Simulation summary

## HfSnS4 (P-3m1)
optB88-vdW results
unit-cell volume: 137.7 Å³
number of atoms in the cell: 6

## delta-Y2S3
HSE06 results
cell volume (Z = 6): 713.4 Å³

## LaAg4 (I4/mmm)
HSEsol results
unit cell volume: 213.8 Å³
number of atoms in the cell: 10

## WMn (Cmm2)
MACE-MPA-0 (machine-learned potential) results
volume of the conventional unit cell (12 atoms): 167.3 Å³

## monoclinic CoSc9Ga2Ta3Nb9O48 (P2)
r2SCAN results
unit cell volume: 815.0 Å³
number of formula units Z: 1
volume per atom: 11.32 Å³

## rhombohedral Ag3Co3Sn2 (R3m)
SevenNet-l3i5 (machine-learned potential) results
unit cell volume (hexagonal axes): 381.0 Å³
number of atoms in the cell: 24

## hexagonal TiSiC2 (P63mc)
PBEsol results
unit cell volume (8 atoms): 92.60 Å³

## rhombohedral In3Al4AsSb6 (R3m)
PBEsol results
unit cell volume (hexagonal axes, 42 atoms): 1287 Å³
volume per atom: 30.65 Å³

## ReAlSi (P4/nmm)
PBEsol results
unit cell volume: 81.05 Å³
number of atoms in the cell: 6
volume per atom: 13.51 Å³

## InHgO (Cmme)
PBEsol results
cell volume: 238.0 Å³
number of formula units Z: 4

## hexagonal YCo3Ni2 (P6/mmm)
r2SCAN results
cell volume: 81.84 Å³
number of formula units Z: 1

## monoclinic Al2Te3 (Cc)
r2SCAN+D3(BJ) results
cell volume V: 633.2 Å³
number of atoms in the cell: 20

## rhombohedral Cs2Tl2I3Cl3 (R3m)
SevenNet-l3i5 (machine-learned potential) results
volume of the unit cell (hexagonal axes, 30 atoms): 1296 Å³

## defect chalcopyrite HgGa2Te4 (I-4)
r2SCAN results
volume of the conventional unit cell: 458.0 Å³
number of atoms in the cell: 14

## BaAuTeF (Cmme)
r2SCAN+rVV10 results
unit-cell volume: 413.4 Å³
number of atoms in the cell: 16

## Sr3Ti2SnO9 (P4/mmm)
rigid-ion Morse (force field) results
unit-cell volume: 188.2 Å³
number of formula units Z: 1